| crystal | symmetry | method | result |
|---|---|---|---|
| orthorhombic Pt$_{2}$Si$_{3}$V | #26 | r²SCAN | unit cell volume (12 atoms) 171.5 Å³ |
| triclinic AuLu$_{3}$O$_{6}$ | #2 | r²SCAN | unit cell volume (10 atoms) 128.6 Å³ |
| tetragonal CrO$_{6}$W | #123 | GGA-PBE | unit cell volume (8 atoms) 103.3 Å³ |
| rhombohedral Ca$_{3}$Mn$_{2}$O$_{6}$ | #167 | PBE+U | unit cell volume (hexagonal axes, Z = 6) 800.6 Å³; volume per atom 12.13 Å³ |
| monoclinic NY$_{5}$ | #12 | HSE | unit cell volume (Z = 2) 323.6 Å³ |
| trigonal Cd$_{4}$Se$_{3}$Te$_{3}$Zn$_{2}$ | #156 | PET-OMAD-S (machine-learned potential) | unit cell volume 349.3 Å³; number of atoms in the cell 12 |
| monoclinic HfS$_{4}$Zr | #11 | r²SCAN | unit cell volume (12 atoms) 243.8 Å³ |
| tetragonal AlGaPbSe$_{4}$ | #125 | GGA-PBEsol | unit cell volume 357.2 Å³; number of atoms in the cell 14 |
| orthorhombic Mo$_{3}$RhTi$_{4}$ | #47 | r²SCAN | unit cell volume 123.0 Å³; number of atoms in the cell 8 |
| rhombohedral Nd$_{4}$O$_{12}$Ti$_{3}$ | #148 | r²SCAN | unit cell volume (hexagonal axes) 679.4 Å³; number of atoms in the cell 57 |
| rhombohedral Cd$_{7}$S$_{4}$Se$_{3}$ | #160 | PET-OMat-S (machine-learned potential) | unit cell volume (hexagonal axes, Z = 3) 1164 Å³; volume per atom 27.72 Å³ |
| tetragonal CoTi$_{4}$V | #123 | GGA-PBEsol | unit cell volume 86.84 Å³; number of atoms in the cell 6 |
| NaMg4As3 | R-3m | mBEEF | unit cell volume (hexagonal axes) 549.2 Å³; number of atoms in the cell 24; volume per atom 22.88 Å³ |
| Pb2Sc4HfO12 | P1 | r²SCAN | unit cell volume 231.0 Å³; number of atoms in the cell 19 |
| tetragonal Cd$_{2}$Hg$_{2}$Te$_{5}$Zn | #119 | GGA-PBEsol | unit cell volume 661.5 Å³; number of formula units Z 2 |
| Be2CuScTe4 | Aem2 | SevenNet-0+D3(BJ) (machine-learned potential) | unit cell volume (Z = 4) 817.5 Å³ |
| cubic CoIr$_{3}$Mn$_{4}$Rh$_{4}$Si$_{4}$ | #215 | r²SCAN | unit cell volume 208.2 Å³; number of formula units Z 1 |
| tetragonal Au$_{9}$MnPt$_{2}$ | #123 | PET-OMat-S (machine-learned potential) | unit cell volume 207.2 Å³; number of atoms in the cell 12; volume per atom 17.26 Å³ |
| MnFe3Co2Pt4 | Pmm2 | r²SCAN | unit cell volume 136.2 Å³; number of formula units Z 1; volume per atom 13.62 Å³ |
| rock-salt VN | Fm-3m | AM05 | unit cell volume 67.28 Å³; number of formula units Z 4; volume per atom 8.410 Å³ |
| PtSCl2 | P-1 | rev-vdW-DF2 | unit cell volume (Z = 2) 180.0 Å³ |
| trigonal Ca$_{4}$Te$_{3}$Zn$_{2}$ | #164 | vdW-DF-cx | unit cell volume (9 atoms) 253.3 Å³; volume per atom 28.14 Å³ |
| zinc-blende CdTe | F-43m | PET-MAD-S 1.6+D3(BJ) (machine-learned potential) | unit cell volume 275.9 Å³; number of atoms in the cell 8 |
| L12 ScAl3 | Pm-3m | optB86b-vdW | unit cell volume (4 atoms) 68.45 Å³ |
| TiNbSi4 | Amm2 | GGA-PBEsol | unit cell volume (Z = 2) 173.4 Å³ |
| rhombohedral BMg$_{2}$ | #160 | r²SCAN | unit cell volume (hexagonal axes) 284.8 Å³; number of formula units Z 6 |
| B1 AlN | - | r²SCAN | unit cell volume 65.66 Å³; number of atoms in the cell 8 |
| hexagonal CdO$_{2}$Zn | #187 | MACE-MPA-0 (machine-learned potential) | unit cell volume (4 atoms) 56.68 Å³ |
| MgCo2Ga5 | Pnnm | GGA-PBE | unit cell volume (Z = 2) 257.9 Å³ |
| orthorhombic C$_{5}$HfMo$_{3}$Sc | #31 | r²SCAN | unit cell volume (20 atoms) 219.2 Å³; volume per atom 10.96 Å³ |
| SiSn | F-43m | r²SCAN | unit cell volume 217.9 Å³; number of formula units Z 4 |
| tetragonal B$_{2}$GdRu$_{6}$Sn | #123 | GGA-PBE | unit cell volume (10 atoms) 145.5 Å³ |